Simulation summary

Ca2CrO6Sb (space group P21/m)
functional: PBEsol+DMFT at 600 K
smaller of the magnetic-ion shares of the valence and conduction band edge states in DMFT, taken as 0 when no gap exists or a wide band sets it: 45 %
DMFT lasting moment m averaged over the Cr sites: 2.9 μB

As2Mn3 (space group P-4m2), double counting: fixed, kelvin: 600
functional: PBEsol+DMFT at 600 K with a fixed double counting
smaller of the magnetic-ion shares of the valence and conduction band edge states in DMFT, taken as 0 when no gap exists or a wide band sets it: 0.0 %
DMFT lasting moment m averaged over the Mn sites: 3.6 μB

iron mononitride (space group F-43m), double counting: following, kelvin: 600
functional: PBEsol+DMFT at 600 K with no U on the anions
smaller of the magnetic-ion shares of the valence and conduction band edge states in DMFT, taken as 0 when no gap exists or a wide band sets it: 0.0 %

BeF5Fe (space group Cmc21), double counting: following, kelvin: 600
functional: PBEsol+DMFT at 600 K
smaller of the magnetic-ion shares of the valence and conduction band edge states in DMFT, taken as 0 when no gap exists or a wide band sets it: 53 %

LiMn2O6Sb (space group R3), double counting: following, kelvin: 600
functional: PBEsol+DMFT at 600 K with no U on the anions
smaller of the magnetic-ion shares of the valence and conduction band edge states in DMFT, taken as 0 when no gap exists or a wide band sets it: 34 %

Co3HPt (space group Pm-3m), double counting: fixed, kelvin: 600
functional: PBEsol+DMFT at 600 K with a fixed double counting
smaller of the magnetic-ion shares of the valence and conduction band edge states in DMFT, taken as 0 when no gap exists or a wide band sets it: 0.0 %
DMFT lasting moment m averaged over the Co sites: 0.9 μB

KCo4O8 (space group I4/m), u: 7.4, double counting: following, kelvin: 600
functional: PBEsol+DMFT at 600 K with U = 7.4 eV
smaller of the magnetic-ion shares of the valence and conduction band edge states in DMFT, taken as 0 when no gap exists or a wide band sets it: 0.0 %

NiAs-type vanadium phosphide, double counting: fixed, kelvin: 600
functional: PBEsol+DMFT at 600 K with a fixed double counting
smaller of the magnetic-ion shares of the valence and conduction band edge states in DMFT, taken as 0 when no gap exists or a wide band sets it: 0.0 %

lithium cobalt silicate (space group I-42m), double counting: following, kelvin: 600
functional: PBEsol+DMFT at 600 K
smaller of the magnetic-ion shares of the valence and conduction band edge states in DMFT, taken as 0 when no gap exists or a wide band sets it: 77 %
DMFT lasting moment m averaged over the Co sites: 2.9 μB

CoFeGeRu (space group F-43m), double counting: fixed, kelvin: 1200
functional: PBEsol+DMFT at 1200 K with a fixed double counting
smaller of the magnetic-ion shares of the valence and conduction band edge states in DMFT, taken as 0 when no gap exists or a wide band sets it: 0.0 %

B2Li2Mn3O7 (space group Cc), double counting: following, kelvin: 600
functional: PBEsol+DMFT at 600 K
smaller of the magnetic-ion shares of the valence and conduction band edge states in DMFT, taken as 0 when no gap exists or a wide band sets it: 0.0 %

As2Co2La (space group I4/mmm), u: 6.6, double counting: fixed, kelvin: 600
functional: PBEsol+DMFT at 600 K with U = 6.6 eV and a fixed double counting
smaller of the magnetic-ion shares of the valence and conduction band edge states in DMFT, taken as 0 when no gap exists or a wide band sets it: 0.0 %